Simulation summary

At the HSE06 level, Ag7CuCr8Hf8S32 (No. 42) (remark: the magnetic order is undecided) shows a total spin moment per formula unit of 0.00 μB.
At the optB86b-vdW level, ScAsTe (No. 129) shows a total spin moment per formula unit of 0.00 μB.
According to PBE, La2Ni2SbP (No. 59) has a total spin moment per formula unit of 0.00 μB.
According to r2SCAN, Y3AlVS7 (No. 173) has a total spin moment per formula unit of 0.00 μB.